Computed values

We ran r2SCAN+rVV10 on SiSe (space group Cmc2_1, No. 36) and found that its largest phonon frequency in the Brillouin zone is 528 cm-1, its average phonon frequency is 245 cm-1, its Debye temperature from the mean lattice vibrational frequency is 470 K, its width of the largest phonon bandgap is 20 cm-1, its ZPE is 45.6 meV/atom and its constant-volume specific heat (Cv, 298 K) is 0.401 J/(g K).
We ran r2SCAN+rVV10 on Rb3ScBi2 (space group Ibam) and found that its principal EFG component V_zz at the Sc site is -1.85 ×10²¹ V/m², its EFG asymmetry parameter η at the Sc site is 0.38, its magnitude of C_Q(Sc) is 9.82 MHz, its highest-frequency Sc NQR line is 2.07 MHz, its principal EFG component V_zz at the Bi site is 13.8 ×10²¹ V/m² and its EFG asymmetry parameter η at the Bi site is 0.29.
We ran r2SCAN with spin–orbit coupling on CB electrons in Bi3Mg2Sb3O14 (space group R-3m, No. 166) and found that its Seebeck coefficient at 900 K and a carrier concentration of 1e+18 cm⁻³ is -678 uV/K, its Seebeck coefficient at 900 K and a carrier concentration of 1e+19 cm⁻³ is -480 uV/K, its Seebeck coefficient at 900 K and a carrier concentration of 1e+20 cm⁻³ is -288 uV/K and its Seebeck coefficient at 900 K and a carrier concentration of 1e+21 cm⁻³ is -123 uV/K.
When CrGeOS (space group Imm2, No. 44) is calculated with r2SCAN+rVV10, the ρλ along the worst axis is 107 ×10⁻¹⁶ Ω m².
When TaVPt2 (space group P4/mmm, No. 123) is calculated with r2SCAN meta-GGA, the heat of formation is -0.67 eV atom⁻¹.
When SrAl2SiO3N2 (space group P2_12_12_1, No. 19) is calculated with r2SCAN meta-GGA, the volume per atom is 12.7 A^3/atom.
When Hf3TaN (space group Pm-3m, No. 221) is calculated with DFT (PBEsol), the direction-averaged Drude plasma frequency is 4.726 eV, the orientationally averaged ρλ figure of merit is 11.52 10⁻¹⁶ Ω m², the ν_H is 0.259, the polycrystalline longitudinal sound velocity is 4.745 km s⁻¹, the polycrystalline shear wave velocity is 2.705 km s⁻¹ and the Debye temperature Θ_D from the average sound velocity is 347.5 K.
We ran r2SCAN meta-GGA on Cs2KRh(CN)6 (space group P2_1/c, No. 14) and found that its Pugh's ratio B/G is 3.06, its longitudinal speed of sound is 2.96 km s⁻¹, its sound velocity v_T (shear mode) is 1.41 km s⁻¹, its average sound velocity is 1.59 km s⁻¹, its Debye temperature is 168 K and its κ_min is 0.41 W m-1 K-1.